First-principles data

Crystal & Symmetry & Theory & Result \\
\hline
triclinic TlPdH$_{2}$F$_{8}$ & P$\bar{1}$ & r2SCAN+rVV10 & electron effective mass at 7° from the a axis 0.76 m0; electron effective mass along a direction 20° from [1$\bar{1}$0] 1.0 m0; electron effective mass along a direction 15° from the reciprocal axis c* 1.8 m0 \\
orthorhombic V$_{6}$Mn$_{5}$Si & Immm & DFT-r2SCAN & formation energy -0.26 eV/atom \\